First-principles data

Crystal; Symmetry; Theory; ΔE_mix vs. P21/m Cs2CdSbH and P21/m Cs2ZnSbH [meV atom⁻¹]
Cs4ZnCdSb2H2; Pm; DFT (r2SCAN); 5.040